DFT results

With r2SCAN, we obtain for BaLu$_6$Ge$_7$O$_{24}$ [P2$_1$/m] a volume of the unit cell (76 atoms) of 1047 Å³ and a volume per atom of 13.78 Å³.